At the v2-sregTM level, theta-CuAl2 (#140) shows a density of states within about 0.4 eV of the Fermi energy of 0.339 states/eV per atom.
According to DFT (PBEsol), platinum monoxide (#84) has a density of states within about 0.4 eV of the Fermi energy of 0.365 states/eV per atom.
At the HISS+SOC level, ZnSrBa2 (#35) shows a density of states within about 0.4 eV of the Fermi energy of 1.005 states/eV per atom.
According to vdW-DF3-opt2, Rh3RuZr2Hf2 (#1) has a density of states within about 0.4 eV of the Fermi energy of 0.505 states/eV per atom.
At the DFT (PBEsol) level, half-Heusler SnPtMn shows a density of states within about 0.4 eV of the Fermi energy of 0.600 states/eV per atom, a spin polarization ratio near the Fermi energy of -16.19 %, a Hill-averaged shear modulus G_H of 28.71 GPa, an E_VRH of 79.78 GPa, a C11 of 151.4 GPa and a C12 of 105.0 GPa.
At the r2SCAN+rVV10+SOC level, the point defect S_i[0] in Pb3La5S (#193) (36-site supercell) shows a density of states within about 0.4 eV of the Fermi energy of 0.605 states/eV per atom.
According to r2SCAN+SOC, Al3Rh4Ir2Ge3 (#47) has a density of states within about 0.4 eV of the Fermi energy of 0.334 states/eV per atom.
According to LDA (VWN), BiSc6Sb2S3 (#12) has a density of states within about 0.4 eV of the Fermi energy of 0.500 states/eV per atom.
According to DFT (PBEsol), Ag3Sb (Pmmn) has a density of states within about 0.4 eV of the Fermi energy of 0.243 states/eV per atom.
According to hybrid DFT (HSE06), Bi5InCa2 (#139) has a density of states within about 0.4 eV of the Fermi energy of 0.431 states/eV per atom.
According to MS1, the point defect Re_Al in A15 triniobium aluminide (1-in-8 replacement) has a density of states within about 0.4 eV of the Fermi energy of 1.087 states/eV per atom.
According to SCAN+rVV10, WTa6Ti (#200) has a density of states within about 0.4 eV of the Fermi energy of 0.972 states/eV per atom.
According to rMS-RPBEl, Co8Mn4VTa3 (#221) has a density of states within about 0.4 eV of the Fermi energy of 0.514 states/eV per atom, a spin polarization ratio near the Fermi energy of 63.23 % and a highest spin magnetic moment among all atomic sites of 3.486 μ_B.
At the LDA (VWN) level, the point defect Zn_As in ThCr2Si2-type Ru2BaAs2 (doped with 25% zinc) shows a density of states within about 0.4 eV of the Fermi energy of 0.552 states/eV per atom.
At the DFT (PBEsol) level, Fe9Mo3Co2 (Amm2) (at 5 GPa) shows a density of states within about 0.4 eV of the Fermi energy of 1.083 states/eV per atom, a spin polarization ratio near the Fermi energy of -16.81 % and a highest spin magnetic moment among all atomic sites of 2.419 μ_B.
According to BEEF-vdW, InZnFe12Ge2 (#139) has a density of states within about 0.4 eV of the Fermi energy of 0.589 states/eV per atom, a spin polarization ratio near the Fermi energy of -46.42 % and a highest spin magnetic moment among all atomic sites of 2.468 μ_B.
At the MVS level, W2Fe6SiGe3 (I4mm) (-2.4% biaxial strain in the (001) plane) shows a density of states within about 0.4 eV of the Fermi energy of 0.660 states/eV per atom.
According to DFT (PBEsol), Zn10Ti5Zr3Hf2 (#107) has a density of states within about 0.4 eV of the Fermi energy of 0.630 states/eV per atom and a mixing energy relative to HfZr4Zn5 and HfTi4Zn5 in the P4/mmm structure of 9.698 meV/atom.
At the hybrid DFT (HSE06) level, Y2Pd6P3 (P31m) shows a density of states within about 0.4 eV of the Fermi energy of 0.360 states/eV per atom.
According to DFT (LDA), sudovikovite (platinum diselenide) has a density of states within about 0.4 eV of the Fermi energy of 0.280 states/eV per atom.
According to hybrid DFT (HSE06), Pb5SnPt6 (#155) (-2.25% (0001) biaxial strain) has a density of states within about 0.4 eV of the Fermi energy of 0.363 states/eV per atom, a ΔE vs. the undeformed cell of 15.48 meV/atom and a ⟨σ_∥⟩ (tension positive) of -5.272 GPa.
At the DFT (r2SCAN) level, PdRu3Sc4 (#139) shows a density of states within about 0.4 eV of the Fermi energy of 0.534 states/eV per atom.
According to DFT (r2SCAN), the point defect Al_Ti[0] (next to 3 Al, 3 Ni, 5 Ru and 3 Ti) in AlNiRu2Ti2 (#156) (36-site supercell) has a density of states within about 0.4 eV of the Fermi energy of 0.648 states/eV per atom.
According to MS-B86bl, AlPd2 (#62) has a density of states within about 0.4 eV of the Fermi energy of 0.355 states/eV per atom.